triclinic In4Al5Ga3P6As6 [#1] by LDA => hole eff. mass (directional harmonic avg.) 0.204 m0
hexagonal KAgTe [#194] by r2SCAN => hole eff. mass (directional harmonic avg.) 0.182 m0
tetragonal magnesium gallium selenide [#111] by PBEsol (remark: doubtful) => hole eff. mass (directional harmonic avg.) 0.815 m0
monoclinic Cs8SeSTe2 [#10], in the unit cell of Rb8SeSTe2 by SCAN+rVV10 (remark: doubtful) => hole eff. mass (directional harmonic avg.) 1.813 m0
ZnGaF5 [Immm], +3% uniaxial strain along [100] by PBEsol => hole eff. mass (directional harmonic avg.) 1.903 m0, tension-positive uniaxial stress 6.138 GPa
Cu2InAlSeS3 [P1] by LDA => hole eff. mass (directional harmonic avg.) 0.374 m0
orthorhombic SrZrSi2O7 [#63] by r2SCAN => hole eff. mass (directional harmonic avg.) 3.733 m0
Be2MgHgSe4 [I-4] by PBEsol => hole eff. mass (directional harmonic avg.) 0.335 m0, polycrystalline shear modulus in the Voigt-Reuss-Hill approximation 27.89 GPa, VRH Young's modulus 72.84 GPa, c11 93.00 GPa, c12 52.06 GPa
triclinic C8H14O4 [#1], +0.5% (010) biaxial strain by rVV10 (remark: doubtful) => hole eff. mass (directional harmonic avg.) 4.809 m0
tetragonal AgAlGeS4 [#82], uniaxially strained by -2% along [001] by r2SCAN => hole eff. mass (directional harmonic avg.) 1.248 m0, median optical transition energy E_med 6.471 eV, total energy per atom referenced to zero strain 0.666 meV/atom, tension-positive uniaxial stress -0.434 GPa
monoclinic BiSbAlS4Cl [#8] by r²SCAN+D3(BJ) (remark: doubtful) => hole eff. mass (directional harmonic avg.) 0.729 m0
monoclinic SbScSeSTe [#8] by AK13 => hole eff. mass (directional harmonic avg.) 0.595 m0